crystal; space group; theory; result
Ba2Gd2Co4O11; P2/m, no. 10; r2SCAN+U; "Gd NQCC (absolute value) 90.4 MHz; highest Gd NQR frequency 46.3 MHz"
NaLi2AsSe4; I-42m, no. 121; r2SCAN+rVV10; "Li NQCC (absolute value) 0.123 MHz; highest Li NQR frequency 0.061 MHz; Vzz at the As nucleus 0.24 ×10²¹ V/m²; asymmetry parameter of the electric field gradient at As 0.00; As NQCC (absolute value) 1.78 MHz; highest As NQR frequency 0.892 MHz"
BaMo2O2(P2O7)2; P21/c, no. 14; r2SCAN+U; "Mo NQCC (absolute value) 2.38 MHz; highest Mo NQR frequency 0.646 MHz"
Cs2MgTiS4; Fddd, no. 70; r2SCAN+rVV10; "Mg NQCC (absolute value) 6.57 MHz; highest Mg NQR frequency 1.95 MHz; Vzz at the Ti nucleus -1.28 ×10²¹ V/m²; asymmetry parameter of the electric field gradient at Ti 0.72; Ti NQCC (absolute value) 7.66 MHz; highest Ti NQR frequency 1.55 MHz"
CaGeSe2; P21/m, no. 11; r2SCAN+rVV10; "Ge NQCC (absolute value) 28.3 MHz; highest Ge NQR frequency 4.68 MHz"
Sr3TcN3; R-3; r2SCAN; "Tc NQCC (absolute value) 9.32 MHz; highest Tc NQR frequency 1.55 MHz; Vzz at the N nucleus -1.40 ×10²¹ V/m²; asymmetry parameter of the electric field gradient at N 0.31; N NQCC (absolute value) 0.694 MHz; highest N NQR frequency 0.574 MHz"
Pd5ZnS; P4/mmm, no. 123; r2SCAN; "S NQCC (absolute value) 0.905 MHz; highest S NQR frequency 0.453 MHz"
Ta2AlB; P63/mmc, no. 194; r2SCAN; "Al NQCC (absolute value) 14.8 MHz; highest Al NQR frequency 4.44 MHz; Vzz at the B nucleus 0.12 ×10²¹ V/m²; asymmetry parameter of the electric field gradient at B 0.00; B NQCC (absolute value) 0.115 MHz; highest B NQR frequency 0.057 MHz"